orthorhombic BaPd2Sn [#59] by r2SCAN+rVV10 => volume 25.5 Å³/atom
orthorhombic Mg3HgO4 [#65], Ni_Mg defect by HSE06 => transition level above valence band (+2/+1) 0.29 eV, transition level below conduction band (+2/+1) 1.86 eV, transition level above valence band (+1/0) 0.68 eV, transition level below conduction band (+1/0) 1.47 eV
trigonal HfSn4S3Se7 [#156] by TASK => mean electron mass 0.64 m_e
TiFe5Co6 [Cmmm] by r²SCAN => electrons per atom (filled shells, Ti 3d) 3.0, band centre from the Fermi level (filled shells, Ti 3d) -2.84 eV, electrons per atom (filled shells, Fe 3d) 6.6, band centre from the Fermi level (filled shells, Fe 3d) -3.63 eV, electrons per atom (filled shells, Co 3d) 7.8, band centre from the Fermi level (filled shells, Co 3d) -2.97 eV
spinel magnesium scandium selenide, (111) facet, outermost layer a half-occupied layer of Sc, subsurface Mg by r²SCAN => outer atoms move out from slab middle (Sc) -0.53 Å
HgPtO2 [R-3m] by r²SCAN => width of hyperbolic range 0.00 eV, mean interband ε2 from 800 to 2500 nm 28
monoclinic PtAuAg10 [#8] by r²SCAN => density of states within about 0.4 eV of the Fermi level 0.271 states/eV per atom
Ge3N4 [Imma] by r²SCAN => electronic permittivity by r2SCAN 6.44
rhombohedral Rh4AlGe3 [#146] by r²SCAN => density 9.66 g/cm³, energy above competing phases 84 meV/atom, cohesive energy 5.25 eV/atom, states at Fermi level 0.63 per eV per atom
trigonal Re6RuOs [#164] by r²SCAN => net moment 0.00 μB/atom
tetragonal CrFePd6 [#123] by r²SCAN => elastic constant (C11) 218 GPa, elastic constant (C12) 153 GPa, elastic constant (C13) 149 GPa, elastic constant (C33) 222 GPa, elastic constant (C44) 93.3 GPa, elastic constant (C66) 91.1 GPa
hexagonal AuInBi [#186], (11-20) facet, 4.5 Å film by r²SCAN => work function 4.25 eV
monoclinic Ca3InGa3 [#12] by r²SCAN => reflectance (450 nm) 54 %, reflectance (550 nm) 54 %, reflectance (633 nm) 54 %, reflectance (650 nm) 54 %
AlSiO3 [P-31m], (10-10) surface, 12.3 Å film by vdW-DF3-opt2 => surface ionization energy 6.11 eV
rhombohedral LuBiO2 [#166] by HSE06 + spin-orbit coupling => undoped conductivity over relaxation time (300 K) 580 ×10¹⁸ per Ω m s, undoped conductivity over relaxation time (600 K) 580 ×10¹⁸ per Ω m s, undoped conductivity over relaxation time (900 K) 580 ×10¹⁸ per Ω m s
hexagonal CrVSe4 [#187] by r2SCAN+rVV10 shifted to the HSE06 gap => refractive index at long wavelengths 4.53, electronic permittivity 20.5, refractive index at 589 nm 3.81, birefringence at long wavelengths 1.742, birefringence at 589 nm 0.680, onset of direct absorption at 1 per μm 0.59 eV